Computed values

## amorphous 77.3HfO2·22.7Al2O3
r2SCAN+rVV10 results
remark: a learned potential made the glass
average Born dynamical charge of aluminum: 2.99 e
average Born dynamical charge of hafnium: 4.84 e
average Born dynamical charge of oxygen: -2.29 e

## amorphous As5Se95
r2SCAN+rVV10 results
remark: a learned potential made the glass
average Born dynamical charge of arsenic: 1.55 e
average Born dynamical charge of selenium: -0.09 e

## amorphous Si46N19H35 (at.%, 1.956 g/cc)
r2SCAN+rVV10 results
remark: a learned potential made the glass
average Born dynamical charge of hydrogen: -0.50 e
average Born dynamical charge of nitrogen: -2.73 e
average Born dynamical charge of silicon: 1.51 e

## amorphous 94.7HfO2·2.6La2O3·2.6Ta2O5
r2SCAN+rVV10 results
remark: a learned potential made the glass
average Born dynamical charge of hafnium: 4.98 e
average Born dynamical charge of lanthanum: 4.40 e
average Born dynamical charge of oxygen: -2.50 e
average Born dynamical charge of tantalum: 5.84 e

## amorphous Ge17Se83
r2SCAN+rVV10 results
remark: a learned potential made the glass
average Born dynamical charge of germanium: 2.36 e
average Born dynamical charge of selenium: -0.48 e

## amorphous Si68Nb27La5 oxide
r2SCAN+rVV10 results
remark: a learned potential made the glass; the cells have voids
average Born dynamical charge of lanthanum: 3.98 e
average Born dynamical charge of niobium: 4.85 e
average Born dynamical charge of oxygen: -1.83 e
average Born dynamical charge of silicon: 3.46 e

## amorphous Si0.49Y0.3Al0.21O1.313N0.288
r2SCAN+rVV10 results
remark: a learned potential made the glass
average Born dynamical charge of aluminum: 2.73 e
average Born dynamical charge of nitrogen: -2.26 e
average Born dynamical charge of oxygen: -1.96 e
average Born dynamical charge of silicon: 3.17 e
average Born dynamical charge of yttrium: 3.67 e

## amorphous Si16Sb12Te49S23
r2SCAN+rVV10 results
remark: a learned potential made the glass
average Born dynamical charge of sulfur: -1.75 e
average Born dynamical charge of antimony: 2.59 e
average Born dynamical charge of silicon: 2.54 e
average Born dynamical charge of tellurium: -0.64 e